1. Ba4As3 [I-43d], spin-orbit: if heavy: anisotropic Eliashberg theory in r2SCAN (remark: relaxed again to a volume 9% larger than its try's) T_c (anisotropic Eliashberg, r2SCAN, any SOC correction included) 0.6 K
2. La2SeCl2 [R-3m, No. 166]: anisotropic Eliashberg theory in r2SCAN T_c (anisotropic Eliashberg, r2SCAN, any SOC correction included) 0.8 K
3. Zr5Ge3 [P6_3/mcm, No. 193]: anisotropic Eliashberg theory in r2SCAN T_c (anisotropic Eliashberg, r2SCAN, any SOC correction included) 0.0 K
4. Ti3ON [R-3, No. 148], spin-orbit: if heavy: anisotropic Eliashberg theory in r2SCAN T_c (anisotropic Eliashberg, r2SCAN, any SOC correction included) 8.2 K